Calculated properties

Ba2FeWO6 double perovskite (Fm-3m, No. 225) / PBEsol / unit cell volume (40 atoms) 526.7 Å³
Rh2Au2CS (P4mm) / rev-vdW-DF2 / unit cell volume (Z = 1) 95.38 Å³
Co2RuSi2 (I4/mmm, No. 139) / HSE06 / unit cell volume 118.9 Å³ / number of atoms in the cell 10
Rb4B6Sb11 (F23, No. 196) / HSE06 / unit cell volume 5769 Å³ / number of atoms in the cell 168
In4N3Sb (Pmm2, No. 25) / SevenNet-0 (machine-learned potential) / unit cell volume (8 atoms) 158.6 Å³
GaNbSbO5 (P-1, No. 2) / r2SCAN+rVV10 / unit cell volume (Z = 10) 1004 Å³ / volume per atom 12.55 Å³
ordered AlAs0.6Sb0.4 (C2, No. 5) / PBE / unit cell volume 520.8 Å³ / number of atoms in the cell 20
KV2O4(IO3)3 (Ima2, No. 46) / PBE / unit cell volume 1219 Å³ / number of formula units Z 4
V2Mn3Al (Cmmm, No. 65) / r2SCAN / unit cell volume (Z = 2) 164.4 Å³ / volume per atom 13.70 Å³
ScTaB2 (Pmn21, No. 31) / PET-OMAD-S (machine-learned potential) / unit cell volume (Z = 2) 94.38 Å³
TlAlO2 (P213, No. 198) / HSE06 / unit cell volume 503.7 Å³ / number of atoms in the cell 32
CuGaAl2 (Cmcm, No. 63) / r2SCAN / unit cell volume 249.3 Å³ / number of formula units Z 4